InAgO (P4/mmm) | WC | unit cell volume 51.32 Å³ | number of atoms in the cell 3
tetragonal Zn2GeS4 (I-42m, no. 121) | HSE06 | unit cell volume 303.5 Å³ | number of atoms in the cell 14
hexagonal gadolinium metaborate (P-6c2, no. 188) | r2SCAN | unit cell volume 325.8 Å³ | number of atoms in the cell 20
CsAu (P-6m2) | PET-OMat-S+D3(BJ) (machine-learned potential) | unit cell volume 92.35 Å³ | number of atoms in the cell 2
orthorhombic Au-Bi compound AuBi (Cmcm, no. 63) | vdW-DF | unit cell volume 230.8 Å³ | number of formula units Z 4
orthorhombic CaGeCS (Pmm2, no. 25) | PET-MAD-S 1.6 (machine-learned potential) | unit cell volume 78.92 Å³ | number of atoms in the cell 4 | volume per atom 19.73 Å³
tetragonal calcium rhodium nickel silicide (CaRhNiSi2) (I-4m2, no. 119) | LDA | unit cell volume 152.4 Å³ | number of formula units Z 2
orthorhombic sodium scandium hafnium oxide (NaScHf2O6) (Pmm2, no. 25) | PBEsol | unit cell volume (Z = 1) 133.9 Å³
orthorhombic lead nickel oxide (PbNi2O3) (Cmmm, no. 65) | LDA (remark: doubtful) | unit cell volume 153.8 Å³ | number of formula units Z 2
orthorhombic gallium aluminum phosphide (GaAl2P3) (Imm2, no. 44) | LDA | unit cell volume 241.1 Å³ | number of atoms in the cell 12 | volume per atom 20.09 Å³
cristobalite-like boron phosphate | PET-OMAD-S (machine-learned potential) | unit cell volume 128.5 Å³ | number of atoms in the cell 12
monoclinic cesium copper scandium sulfide (CsCuSc2S4) (P2/m, no. 10) | r²SCAN+rVV10 | unit cell volume (16 atoms) 345.1 Å³
rhombohedral Mo6InSe2S6 (R-3, no. 148) | r2SCAN | unit cell volume (hexagonal axes, Z = 3) 864.0 Å³
Ca3Co5AlSi6 (Imm2) | r2SCAN | unit cell volume (Z = 2) 458.1 Å³ | volume per atom 15.27 Å³
CuAl (Pm-3m) | HSE06 | unit cell volume (Z = 1) 26.60 Å³ | volume per atom 13.30 Å³
monoclinic CoPbAsO5 (C2/m, no. 12) | PBE+U | unit cell volume (32 atoms) 488.0 Å³
tetragonal SnPb4SeTe4 (I4/mmm, no. 139) | GFN1-xTB (tight binding) | unit cell volume (Z = 2) 570.4 Å³ | volume per atom 28.52 Å³
hexagonal Ca-Cu-Al compound CaCuAl (P-62m, no. 189) | r²SCAN+SOC | unit cell volume 177.8 Å³ | number of atoms in the cell 9
rhombohedral GaScB2O6 (R-3, no. 148) | SevenNet-0 (machine-learned potential) | unit cell volume (hexagonal axes) 287.3 Å³ | number of formula units Z 3
CuSnSb2 (I-42d) | PBEsol | unit cell volume (Z = 4) 464.2 Å³
orthorhombic calcium manganese tantalum nitride (CaMnTa2N4) (Cmcm, no. 63) | r2SCAN | unit cell volume 364.8 Å³ | number of formula units Z 4
orthorhombic Mn-Ir-Pd compound Mn11IrPd6 (Pmm2, no. 25) | r2SCAN | unit cell volume 265.0 Å³ | number of atoms in the cell 18
cubic niobium rhodium antimonide (Nb3Rh4Sb4) (P-43m, no. 215) | r2SCAN | unit cell volume (11 atoms) 233.0 Å³
trigonal Nb2Ta3CN4 (P3m1, no. 156) | SevenNet-l3i5 (machine-learned potential) | unit cell volume (10 atoms) 111.2 Å³
trigonal magnesium mercury zinc sulfide (MgHg3Zn2S6) (P3m1, no. 156) | MACE-MPA-0+D3(BJ) (machine-learned potential) | unit cell volume 277.8 Å³ | number of formula units Z 1
trigonal Hf-Ni-Cu-Ga compound Hf2NiCu3Ga2 (P3m1, no. 156) | r2SCAN | unit cell volume (Z = 1) 116.9 Å³
TlTcO4 (I41/a) | r²SCAN+rVV10 | unit cell volume (24 atoms) 412.3 Å³
Mg3Co2Ga7 (C2/c) | revTPSS | unit cell volume 771.8 Å³ | number of atoms in the cell 48
YMn7O12 (Im-3) | r²SCAN+U | unit cell volume (40 atoms) 410.8 Å³
hexagonal Sm-Cu-Pb compound SmCuPb (P63mc, no. 186) | r2SCAN | unit cell volume (6 atoms) 139.6 Å³
rhombohedral hafnium cobalt nickel silicide (HfCoNiSi3) (R3m, no. 160) | PET-OMat-S (machine-learned potential) | unit cell volume (hexagonal axes, Z = 3) 262.8 Å³
orthorhombic PbKF2Br (Cmcm, no. 63) | HSE06 | unit cell volume 467.9 Å³ | number of formula units Z 4